We ran r²SCAN on tetragonal Pt3Ge(101) (I4/mcm) (slab: large) and found that its oxygen adsorption energy calculated with the r²SCAN functional is 1.24 eV, its OH adsorption energy using the regularized-restored SCAN (r²SCAN) functional is 0.24 eV and its ΔE(O*) − ΔE(OH*) computed with r2SCAN is 1.00 eV.